Simulation summary

With SevenNet-0 (machine-learned potential), we obtain for Mn6AuZnN2 in P4/mmm a conventional cell volume (10 atoms) of 118.2 Å³. Calculations on SC16 aluminum arsenide with MS1 yield a cell volume V of 340.4 Å³ and a number of atoms in the cell of 16. Calculations on CsCl-type ammonium chloride in No. 215 with RPBE yield a conventional cell volume of 64.62 Å³ and a number of atoms in the cell of 6. With DFT (PBEsol), we obtain for Ge2 Mo1 Si4 Ta2 in No. 21 a unit-cell volume (Z = 2) of 261.4 Å³. Calculations on F4 Se1 Y2 in No. 166 with r2SCAN+rVV10 yield a unit cell volume (hexagonal axes, Z = 3) of 297.2 Å³. Calculations on cesium thallium manganese iodide (Cs₃TlMn₂I₈) in No. 164 with r2SCAN+U+rVV10 yield a volume of the unit cell of 673.0 Å³ and a number of formula units Z of 1. With DFT (r2SCAN), we obtain for strontium silicide (Sr₃Si₄) in No. 71 a unit cell volume (14 atoms) of 356.6 Å³ and a volume per atom of 25.47 Å³. Calculations on Na2FeTeO6 in C2 with r2SCAN+U yield a unit-cell volume (Z = 4) of 484.4 Å³.